DFT results

Task: estimate the DFT-HSE06 result for monoclinic K$_{2}$HgCl$_{4}$ (C2/m).
Answer: unit cell volume 423.1 Å³, number of formula units Z 2 and volume per atom 30.22 Å³

Q: What does DFT-PBEsol give for cubic CrFeCoZn (F$\bar{4}$3m)?
A: The unit cell volume (16 atoms) is 191.5 Å³.

Task: estimate the HISS result for cubic CaGeO3 perovskite (Pm-3m).
Answer: unit cell volume (Z = 1) 51.07 Å³ and volume per atom 10.21 Å³

Task: estimate the r2SCAN+rVV10 result for orthorhombic ZnSnSe$_{2}$ (Pmn2$_{1}$).
Answer: unit cell volume (80 atoms) 1993 Å³

Task: estimate the SOGGA result for HfAgAu3 (Amm2).
Answer: conventional cell volume (Z = 4) 347.7 Å³

Q: What does MACE-MPA-0 (machine-learned potential) give for trigonal Zn$_{3}$SiS (P3m1)?
A: The cell volume (Z = 1) is 98.76 Å³.

Q: What does DFT-r2SCAN give for hexagonal CaZnSn (P6$_{3}$/mmc)?
A: The cell volume V is 150.5 Å³, the number of atoms in the cell is 6 and the volume per atom is 25.08 Å³.

Q: What does DFT-r2SCAN give for hexagonal NbCuSn (P6$_{3}$/mmc)?
A: The volume of the unit cell (6 atoms) is 101.7 Å³ and the volume per atom is 16.95 Å³.